Calculated properties

1. Hf6VAs2 [P-62m]: r2SCAN hafnium 5d occupation number per atom 3.1, normalized first moment of the occupied Hf 5d projected density of states about EF -2.11 eV, vanadium 3d occupation number per atom 4.0, normalized first moment of the occupied V 3d projected density of states about EF -1.62 eV, arsenic 4s occupation number per atom 1.5, normalized first moment of the occupied As 4s projected density of states about EF -12.15 eV